Formula	Symmetry	System	Theory	Net magnetic moment [μB/atom]	experiment
CoPd	Pmma	+3% (001) biaxial strain, out-of-plane dimension fixed	MS2	1.15	unstrained CoPd (Fm-3m): saturation moment per atom = 1.16 μB (extrapolated to 0 K and infinite field, magnetic induction)